Simulation summary

* Co3 H8 O12 P2 (P2_1/c): CHGNet 0.3.0 (machine-learned potential) polycrystalline shear modulus in the Voigt-Reuss-Hill approximation 14.25 GPa, isotropic Young's modulus in the Voigt–Reuss–Hill (VRH) scheme 33.40 GPa, Poisson's ratio (Hill) 0.172, polycrystalline longitudinal elastic wave velocity vl 3.324 km/s, shear sound speed (polycrystalline) 2.093 km/s, elastic-constant Debye temperature TD 330.2 K
* Au-Cu compound Au4Cu (I4/mmm): EAM (force field) polycrystalline shear modulus in the Voigt-Reuss-Hill approximation 31.95 GPa, isotropic Young's modulus in the Voigt–Reuss–Hill (VRH) scheme 89.66 GPa, elastic stiffness coefficient c11 208.4 GPa, elastic stiffness coefficient c12 118.3 GPa, elastic stiffness coefficient c13 144.0 GPa, elastic stiffness coefficient c33 163.0 GPa
* Zn3Se2Te (Imm2): SevenNet-0 (machine-learned potential) polycrystalline shear modulus in the Voigt-Reuss-Hill approximation 17.90 GPa, isotropic Young's modulus in the Voigt–Reuss–Hill (VRH) scheme 48.21 GPa, Poisson's ratio (Hill) 0.347, polycrystalline longitudinal elastic wave velocity vl 3.825 km/s, shear sound speed (polycrystalline) 1.851 km/s, elastic-constant Debye temperature TD 210.4 K
* Ta-Nb-Pt compound TaNb3Pt (Cm): PET-OMat-S (machine-learned potential) polycrystalline shear modulus in the Voigt-Reuss-Hill approximation 60.49 GPa, isotropic Young's modulus in the Voigt–Reuss–Hill (VRH) scheme 164.2 GPa, maximum zone-centre phonon frequency ω_max of the modelled cell 233.4 cm⁻¹, formation energy referenced to the I4/m phases of Ta4Pt and Nb4Pt -0.762 meV/atom, Poisson's ratio (Hill) 0.357, polycrystalline longitudinal elastic wave velocity vl 4.709 km/s
* TaNbN2 (Amm2): PET-OMat-S (machine-learned potential) polycrystalline shear modulus in the Voigt-Reuss-Hill approximation 178.4 GPa, isotropic Young's modulus in the Voigt–Reuss–Hill (VRH) scheme 455.0 GPa, maximum zone-centre phonon frequency ω_max of the modelled cell 642.4 cm⁻¹, formation energy referenced to the P63/mmc phases of NbN and TaN -9.652 meV/atom, Poisson's ratio (Hill) 0.275, polycrystalline longitudinal elastic wave velocity vl 7.056 km/s
* Mg1 Mn3 S1 Te3 (C2): DFT (PBEsol) polycrystalline shear modulus in the Voigt-Reuss-Hill approximation 10.89 GPa, isotropic Young's modulus in the Voigt–Reuss–Hill (VRH) scheme 29.84 GPa, maximum atom-resolved spin moment 4.042 Bohr magnetons, Poisson's ratio (Hill) 0.370, polycrystalline longitudinal elastic wave velocity vl 3.353 km/s, shear sound speed (polycrystalline) 1.523 km/s
* CeCoIrGe2 (cerium cobalt iridium germanide) (I-4m2): PET-OMat-S (machine-learned potential) polycrystalline shear modulus in the Voigt-Reuss-Hill approximation 67.22 GPa, isotropic Young's modulus in the Voigt–Reuss–Hill (VRH) scheme 171.2 GPa, elastic stiffness coefficient c11 196.7 GPa, elastic stiffness coefficient c12 86.45 GPa, elastic stiffness coefficient c13 93.26 GPa, elastic stiffness coefficient c33 196.1 GPa
* Au3 P1 Se4 (Pmn2_1): DFT (PBEsol) polycrystalline shear modulus in the Voigt-Reuss-Hill approximation 10.44 GPa, isotropic Young's modulus in the Voigt–Reuss–Hill (VRH) scheme 29.25 GPa, Poisson's ratio (Hill) 0.401